DFT results

| crystal | space group | functional | result |
|---|---|---|---|
| AlB2-type vanadium diboride | - | r2SCAN | density of states within about 0.4 eV of the Fermi level 0.372 states/eV per atom |
| BaScB2O6 | R-3 | r2SCAN | calculated whole band gap of the insulating spin 5.71 eV |